Simulation summary

Q: What does DFT (PBE) give for cubic CaPbCrNbO6 (space group F-43m, cubic)?
A: The volume of the conventional unit cell (Z = 4) is 495.9 Å³.

Q: What does DFT (PBEsol) give for TaNb2P3 (space group Amm2)?
A: The volume of the conventional unit cell (Z = 2) is 186.5 Å³.

Task: estimate the SevenNet-l3i5 (machine-learned potential) result for tetragonal MgCdS2 (space group P4/mmm, tetragonal).
Answer: volume of the conventional unit cell 78.53 Å³ and number of formula units Z 1

Task: estimate the hybrid DFT (HSE06) result for rhombohedral ZnSiSe3 (space group R-3, rhombohedral).
Answer: volume of the conventional unit cell (hexagonal axes) 689.7 Å³ and number of atoms in the cell 30

Task: estimate the DFT (PBEsol) result for monoclinic Sc8C2TeSeS2 (space group C2/m, monoclinic).
Answer: volume of the conventional unit cell 564.7 Å³ and number of formula units Z 2

Q: What does r²SCANh give for VO2(M1)?
A: The volume of the conventional unit cell is 117.5 Å³ and the number of formula units Z is 4.

Task: estimate the TM result for tetragonal AuIn2 (space group I4/mcm, tetragonal).
Answer: volume of the conventional unit cell 258.4 Å³ and number of atoms in the cell 12

Q: What does PET-MAD-S 1.6+D3(BJ) (machine-learned potential) give for orthorhombic BaZnOS (space group Cmcm, orthorhombic)?
A: The volume of the conventional unit cell (16 atoms) is 306.5 Å³.

Task: estimate the DFT (r2SCAN) result for LiTiCu2 (space group Fm-3m).
Answer: volume of the conventional unit cell (Z = 4) 210.7 Å³

Task: estimate the DFT (r2SCAN) result for Li8MgNi (space group P4/nmm).
Answer: volume of the conventional unit cell 764.0 Å³, number of atoms in the cell 40 and volume per atom 19.10 Å³

Task: estimate the DFT (LDA) result for W (space group Im-3m).
Answer: volume of the conventional unit cell 31.04 Å³ and number of atoms in the cell 2

Task: estimate the MACE-MPA-0 (machine-learned potential) result for CdZn2Se3 (space group Imm2).
Answer: volume of the conventional unit cell (Z = 2) 308.5 Å³ and volume per atom 25.71 Å³

Q: What does PET-MAD-S 1.6 (machine-learned potential) give for ZrTi5N6 (space group C2/m)?
A: The volume of the conventional unit cell (Z = 2) is 240.7 Å³.

Q: What does r²SCAN+D3(BJ) give for Cu2WCl6 (space group R3)?
A: The volume of the conventional unit cell (hexagonal axes) is 578.1 Å³, the number of formula units Z is 3 and the volume per atom is 21.41 Å³.

Q: What does PET-MAD-S 1.6 (machine-learned potential) give for GaAlO3 (space group R-3)?
A: The volume of the conventional unit cell (hexagonal axes, 30 atoms) is 272.5 Å³.

Task: estimate the DFT (r2SCAN) result for ZrNb2Pd3Zn6 (space group Imm2).
Answer: volume of the conventional unit cell 369.7 Å³ and number of atoms in the cell 24

Q: What does SCAN+rVV10 give for ZrTaAlC (space group P63mc)?
A: The volume of the conventional unit cell (8 atoms) is 123.6 Å³ and the volume per atom is 15.45 Å³.

Task: estimate the DFT (PBEsol) result for monoclinic SnGeSiO6 (space group P2, monoclinic).
Answer: volume of the conventional unit cell 155.5 Å³, number of atoms in the cell 9 and volume per atom 17.27 Å³

Q: What does r²SCAN+D3(BJ) give for trigonal V3O4Se2 (space group P3m1, trigonal) (remark: doubtful)?
A: The volume of the conventional unit cell (Z = 1) is 115.8 Å³.

Q: What does MACE-MPA-0 (machine-learned potential) give for orthorhombic Fe2Co3Pt3 (space group Pmmm, orthorhombic)?
A: The volume of the conventional unit cell (Z = 1) is 106.0 Å³.

Q: What does DFT (r2SCAN) give for trigonal VFe3Si2 (space group P-3m1, trigonal)?
A: The volume of the conventional unit cell (Z = 2) is 129.0 Å³.

Task: estimate the optB88-vdW result for cubic AuIF6 (space group Fm-3m, cubic).
Answer: volume of the conventional unit cell 709.4 Å³ and number of atoms in the cell 32

Q: What does r²SCAN+U give for rhombohedral NiSc2SnO6 (space group R3, rhombohedral)?
A: The volume of the conventional unit cell (hexagonal axes) is 343.2 Å³ and the number of formula units Z is 3.

Q: What does DFT (r2SCAN) give for monoclinic KY2NbO6 (space group C2/m, monoclinic)?
A: The volume of the conventional unit cell is 557.3 Å³, the number of formula units Z is 4 and the volume per atom is 13.93 Å³.